DFT results

At the HSE06 hybrid DFT level, germanium on the zirconium site adjacent to niobium on the zirconium site in monoclinic O2Zr in P2_1/c shows a transition level above valence band (-2/-3) of 4.74 eV and a transition level below conduction band (-2/-3) of 0.47 eV.